Simulation summary

## SrCuGe$_{3}$ [Fmm2]
GGA-PBEsol results
volume of the unit cell (20 atoms): 389.9 Å³

## ZnSiO$_{3}$ [Cm]
MACE-MPA-0 (machine-learned potential) results
volume of the unit cell: 209.2 Å³
number of formula units Z: 4
volume per atom: 10.46 Å³

## NaAuI3 [C2/m]
r²SCAN results
volume of the unit cell: 746.3 Å³
number of formula units Z: 4

## Cd$_{4}$STe$_{3}$ [Pmm2]
GGA-PBEsol results
remark: doubtful
volume of the unit cell (8 atoms): 252.9 Å³

## orthorhombic ZnGeN$_{2}$ [Pna2$_{1}$]
GGA-PBEsol results
volume of the unit cell: 185.7 Å³
number of formula units Z: 4
volume per atom: 11.60 Å³

## TaV$_{2}$N$_{3}$ [R32]
SCAN results
volume of the unit cell (hexagonal axes, Z = 3): 167.4 Å³
volume per atom: 9.299 Å³

## rock-salt PbSe [Fm-3m]
DFT-LDA results
volume of the unit cell (Z = 4): 219.5 Å³
volume per atom: 27.44 Å³

## Mn$_{2}$GaCr$_{3}$Se$_{8}$ [R$\bar{3}$m]
r²SCAN results
volume of the unit cell (hexagonal axes): 914.3 Å³
number of formula units Z: 3

## Mo2AlSiGe2 [Amm2]
GGA-PBEsol results
volume of the unit cell: 173.0 Å³
number of formula units Z: 2

## MgScV$_{3}$O$_{8}$ [Cc]
PBE+U results
volume of the unit cell (Z = 4): 595.9 Å³

## Ti$_{2}$Ge$_{3}$Si [C222$_{1}$]
r²SCAN results
volume of the unit cell: 368.4 Å³
number of formula units Z: 4

## Cu$_{3}$Ga$_{2}$Sb$_{3}$ [P3]
r²SCAN+rVV10 results
volume of the unit cell (Z = 10): 1744 Å³
volume per atom: 21.80 Å³

## Ti$_{2}$CN [P$\bar{3}$m1]
r²SCAN results
volume of the unit cell: 118.9 Å³
number of formula units Z: 3

## LiLa3Mn2O9 [P-3c1]
r²SCAN+U results
volume of the unit cell (Z = 2): 342.0 Å³

## Hf$_{3}$ZrN$_{4}$ [C2/m]
r²SCAN results
volume of the unit cell: 186.1 Å³
number of formula units Z: 2

## Sc$_{2}$Al [P6$_{3}$/mmc]
MACE-MPA-0 (machine-learned potential) results
volume of the unit cell (6 atoms): 127.5 Å³
volume per atom: 21.25 Å³